{"formula": "Ti2FePdPt2Al2", "sg": "P-4m2", "xc": "r²SCAN", "field gradient's asymmetry (Pd)": 0.00, "quadrupole coupling size (Pd) [MHz]": 15.0, "highest NQR line (Pd) [MHz]": 4.49, "field gradient Vzz (Al) [×10²¹ V/m²]": -0.21, "field gradient's asymmetry (Al)": 0.03, "quadrupole coupling size (Al) [MHz]": 0.759}
{"formula": "TmPt2Si2", "sg": "I4/mmm", "xc": "r²SCAN", "field gradient's asymmetry (Si)": 0.00}